Computed values

r2SCAN run on tetragonal ZrZn2O4 (space group P4_122) finished: net moment per formula unit = 0.00 μB
r2SCAN+rVV10 run on tetragonal WBeO4 (space group I-4) finished: total spin moment = 0.00 μB per formula unit